- VCdKBr₆ (C2/c): r²SCAN+U+rVV10 shifted to the HSE06 gap n at 589 nm along the indicatrix axis 14° from the crystallographic c axis 1.90, index of refraction for b-polarized light (589 nm) 1.95, n(589 nm) at 15° from the a axis 1.96
- Al₁₂MgSc₃ (P4/mmm): r2SCAN volume 17.1 Å3/atom
- C₆H₁₆Br₄Cu₂N₂ (P2₁/c): r²SCAN+rVV10 elastic constant C46 -2.8 GPa
- IrSc₂CoO₈ (Cmmm): r²SCAN+U bulk modulus B 177 GPa
- Co₂YP₂ (P3̄m1): r2SCAN ε″ (interband, 3 eV) 7.1, ε″ (interband, 5 eV) 9.6
- Mg2NiF6 (P42/mnm): r²SCAN+U electron DOS effective mass 47 m_0, 300 K effective density of conduction-band states NC 8e+21 cm⁻³, energy separation to the next conduction band of the same spin 0.00 eV, valence-band density-of-states effective mass 33 m_0, valence-band effective DOS at room temperature 4.8e+21 cm⁻³, valence-band separation Ev1 − Ev2 within the VBM spin channel 0.00 eV
- BiSr₂Cs₂Sb (P4mm): r²SCAN+rVV10 √⟨u_c²⟩ of Cs at 298 K 0.166 Å, u_rms,⊥c(Cs, 298 K) 0.228 Å, √⟨u_c²⟩ of Sr at 298 K 0.159 Å, u_rms,⊥c(Sr, 298 K) 0.126 Å, √⟨u_c²⟩ of Bi at 298 K 0.142 Å, u_rms,⊥c(Bi, 298 K) 0.140 Å
- PdSc₂La (P4/mmm): r2SCAN Pd 4d PDOS per atom integrated over occupied states 9.3, occupied Pd 4d band centre relative to EF -3.61 eV